| compound | symmetry | method | result |
|---|---|---|---|
| SnPt2Ba2 | C2/c, No. 15 | DFT (r2SCAN) | field gradient Vzz (Ba) -13.2 ×10²¹ V/m²; field gradient's asymmetry (Ba) 0.82; quadrupole coupling size (Ba) 75.0 MHz; highest NQR line (Ba) 41.5 MHz; field gradient Vzz (Sn) -4.68 ×10²¹ V/m²; field gradient's asymmetry (Sn) 0.87 |
| Al6TiSc2 (107) surface | I4_1/amd, No. 141 | DFT (r2SCAN) | surface energy 1.5 J/m² |